When CrRhAs in P-62m is calculated with PBEsol (remark: not the ground state), the unit-cell volume is 129.8 Å³ and the number of formula units Z is 3.